Simulation summary

MS-PBEl run on Sn2O3, substitutional Bi on the Sn site (6-fold site) in a sheet, 1 in 12 finished: net spin moment of the cell = 1 μB, largest spin moment on one atom = 0.196 μB
DFT-r2SCAN run on Cu2AgZn6 (space group C2/m) finished: elastic constant (C46) = -4.1 GPa
r2SCAN+U run on KFeCr2O7(O2) (space group P21/m) finished: energy above hull = 91 meV/atom, density = 2.91 g/cm³
DFT-r2SCAN run on ZnZr3Ti2 (space group P4/mmm) finished: density = 6.073 g/cm³, mean distance to the nearest neighbour = 2.979 Å, lattice constant a = 3.124 Å, lattice constant c = 12.18 Å, mean distance from the Zn site to its 12 nearest neighbours = 2.993 Å
DFT-PBEsol run on Co2Pt (space group Cmcm), spins parallel finished: lattice constant a = 7.855 Å, lattice constant b = 4.455 Å, lattice constant c = 4.146 Å, density = 14.33 g/cm³, mean distance to the nearest neighbour = 2.519 Å
DFT-r2SCAN run on Hf3B3C (space group Cmcm) finished: plasma frequency = 3.41 eV, rms Fermi velocity = 4.51 ×10⁵ m/s, resistivity times mean free path = 20.7 ×10⁻¹⁶ Ω m², lowest plasma frequency = 2.37 eV, highest plasma frequency = 4.14 eV, resistivity times mean free path along best axis = 15.4 ×10⁻¹⁶ Ω m²
r2SCAN+rVV10 run on CuPdF4 (space group P21/c) finished: site moments (Cu) = 0.71 μB, site moments (Pd) = 0.05 μB
MACE-MPA-0 (machine-learned potential) run on Au2SnSb (space group R3m) finished: shear modulus (Hill average) = 9.38 GPa, Young's modulus (Hill average) = 26.88 GPa, elastic constant C11 = 73.50 GPa, elastic constant C12 = 59.75 GPa, elastic constant C13 = 63.94 GPa, elastic constant C33 = 82.11 GPa
DFT-HSE06 run on GeBiTe3 (space group P-1) finished: theoretical gap between filled and empty levels = 0.000 eV
DFT-r2SCAN run on ScHfFeRh (space group P4mm) finished: electrons per atom (filled shells, Rh 4d) = 8.4, band centre from the Fermi level (filled shells, Rh 4d) = -3.08 eV
DFT-r2SCAN run on Sc4Pd2CuAu (space group R-3m) finished: electrons per atom (filled shells, Sc 3d) = 1.8, band centre from the Fermi level (filled shells, Sc 3d) = -2.25 eV, electrons per atom (filled shells, Pd 4d) = 9.3, band centre from the Fermi level (filled shells, Pd 4d) = -3.62 eV, electrons per atom (filled shells, Cu 3d) = 9.7, band centre from the Fermi level (filled shells, Cu 3d) = -3.29 eV
PET-OMat-S (machine-learned potential) run on Y2Mn2Ga2Ge (space group C2/m) finished: shear modulus (Hill average) = 34.34 GPa, Young's modulus (Hill average) = 89.44 GPa, Poisson's ratio (Hill average) = 0.302, longitudinal speed of sound in a polycrystal = 4.472 km/s, transverse speed of sound in a polycrystal = 2.381 km/s, elastic Debye temperature = 293.9 K
DFT-r2SCAN run on SrLa2O4 (space group I-42d) finished: volume = 15.3 Å³ per atom
DFT-PBEsol run on bcc W finished: bulk modulus = 326 GPa [measured: bulk modulus 307 GPa]
DFT-r2SCAN run on Zr5Co4 (space group C2/m) finished: bulk modulus = 129 GPa
DD-RSH-CAM run on Al2AsSb (space group Pm), Cd substituting for Al (site 5 of 6), 8.33% Cd (remark: doubtful) finished: theoretical widest gap near the Fermi level = 0.418 eV, net spin moment of the cell = 0.000 μB, largest spin moment on one atom = 0.000 μB